According to SevenNet-l3i5 (machine-learned potential), PdCoOS (R3m) has a volume of the conventional unit cell (hexagonal axes) of 158.9 Å³ and a number of formula units Z of 3.
At the LDA level, CaCdAl4 (F-43m) shows a unit cell volume (24 atoms) of 465.9 Å³.
At the r²SCAN+D3(BJ) level, TiF₂Cl₂ (Cmmm) shows a unit-cell volume of 224.6 Å³, a number of atoms in the cell of 10 and a volume per atom of 22.46 Å³.
At the HSE06 level, NaBeP (P6₃/mmc) shows a cell volume of 102.4 Å³ and a number of formula units Z of 2.
At the PBE level, Hf2IrNi (P4/mmm) shows a unit cell volume of 67.33 Å³ and a number of formula units Z of 1.
According to PET-OMat-S (machine-learned potential), HfTaRh₂ (P1̄) has a unit cell volume (Z = 2) of 136.8 Å³ and a volume per atom of 17.10 Å³.
According to PBEsol, Ti₃Se₄ (C2/m) has a unit cell volume (Z = 2) of 262.5 Å³.
According to r²SCAN+U, Sr₂NiTaO₆ (I4/m) has a volume of the conventional unit cell of 242.2 Å³ and a number of formula units Z of 2.
According to HSEsol, Hg₂Cd₃SeS₄ (I4̄m2) has a unit cell volume of 508.4 Å³, a number of formula units Z of 2 and a volume per atom of 25.42 Å³.
According to PET-OMAD-S (machine-learned potential), CsNaS (P4₂/mmc) has a conventional cell volume (Z = 2) of 212.4 Å³ and a volume per atom of 35.40 Å³.
At the r2SCAN level, RbNaMgO₂ (C2/c) shows a cell volume of 316.2 Å³ and a number of formula units Z of 4.
At the PBEsol level, Mg₅Ag₃ (Cmmm) shows a unit cell volume (16 atoms) of 296.4 Å³.
At the r2SCAN level, In2GaAlAs4 (P-4m2) shows a unit-cell volume of 204.1 Å³, a number of formula units Z of 1 and a volume per atom of 25.51 Å³.
According to PBEsol, Ba₂SH₂ (P3̄m1) has a cell volume V (5 atoms) of 123.8 Å³.
At the SCAN+rVV10 level, KNa₂VO₄ (I4̄2m) shows a unit-cell volume (16 atoms) of 233.0 Å³.
At the SevenNet-l3i5 (machine-learned potential) level, TiAg (Pmma) shows a unit cell volume of 68.44 Å³, a number of formula units Z of 2 and a volume per atom of 17.11 Å³.
At the PBE level, AlTaO₄ (Cmc2₁) shows a volume of the conventional unit cell (24 atoms) of 294.1 Å³ and a volume per atom of 12.25 Å³.
At the PBEsol level, Ga₇N₂P₂Sb₃ (R3m) shows a volume of the unit cell (hexagonal axes, Z = 3) of 876.2 Å³.
According to r²SCAN+rVV10, LiAc6Si2S14 (P3) has a unit-cell volume of 575.2 Å³, a number of atoms in the cell of 23 and a volume per atom of 25.01 Å³.
At the r²SCAN-L level, TiPt₃Zn₂ (P4/mmm) shows a volume of the unit cell of 89.11 Å³ and a number of atoms in the cell of 6.
According to EAM (force field), CoFePtNi (P2/m) has a volume of the conventional unit cell (Z = 1) of 46.94 Å³.
At the OFR2 level, TaOs2In (Fm-3m) shows a volume of the conventional unit cell of 256.6 Å³ and a number of atoms in the cell of 16.
At the r²SCAN+U level, Ba₃TiO₅ (P4/ncc) shows a unit cell volume of 645.8 Å³, a number of atoms in the cell of 36 and a volume per atom of 17.94 Å³.
At the MACE-MPA-0 (machine-learned potential) level, ReCoSi2 (P21) shows a cell volume V of 99.30 Å³, a number of formula units Z of 2 and a volume per atom of 12.41 Å³.
At the r2SCAN level, Ti₄In₂SiO (P3̄m1) shows a unit cell volume of 132.4 Å³, a number of formula units Z of 1 and a volume per atom of 16.55 Å³.
According to r²SCAN+D3(BJ), RuSn2 (I4/mcm) has a cell volume of 231.3 Å³, a number of atoms in the cell of 12 and a volume per atom of 19.28 Å³.
According to r2SCAN, Ta₆AlGaP (P6̄) has a volume of the unit cell (9 atoms) of 149.4 Å³.
At the HSE06 level, Sc6RuIr4 (Immm) shows a cell volume V of 389.7 Å³ and a number of formula units Z of 2.
According to SevenNet-0 (machine-learned potential), BeAg₂I₄ (I4̄2m) has a unit cell volume of 525.7 Å³ and a number of formula units Z of 2.
According to r2SCAN, Be₃SiB₂ (I4̄2d) has a conventional cell volume (Z = 4) of 205.9 Å³ and a volume per atom of 8.580 Å³.
At the r²SCAN+rVV10 level, Ta₂Sn₃S₃Se₇ (P3m1) shows a conventional cell volume of 356.7 Å³, a number of formula units Z of 1 and a volume per atom of 23.78 Å³.
According to MACE-MPA-0 (machine-learned potential), CaSnTeO₆ (P312) has a unit cell volume of 126.1 Å³, a number of atoms in the cell of 9 and a volume per atom of 14.01 Å³.